We ran PET-MAD-S 1.6 (machine-learned potential) on Hg2Cd2S2TeSe in P4/mmm and found that its unit-cell volume is 188.0 Å³ and its number of atoms in the cell is 8.
When FeZrSi in P4/nmm is calculated with DFT-r2SCAN, the unit-cell volume (Z = 2) is 91.78 Å³.